Computed values

crystal, symmetry, method, result
InSn₄, Cmmm, PBEsol, net spin moment 0.0 μB per atom
TaNbMo, P3m1, PBEsol, lowest ω_opt(Γ) (< 0 if imaginary) 142.2 cm-1; e-ph resistivity at 300 K (I ∥ ab) 9.740 μΩ cm; phonon-limited electrical resistivity ρ_c at 300 K 9.577 μΩ cm; λ_e-ph 0.524; electron mean free path at 300 K 6.907 nm
Na2Fe2MoO5, C2/m, r²SCAN+U, net spin moment 0.0 μB per atom
KSnAs₃O₆, R3, r²SCAN, density 3.05 g/cm3; signed distance to the hull of all other phases (positive above) 93 meV atom⁻¹; cohesive energy 4.11 eV atom⁻¹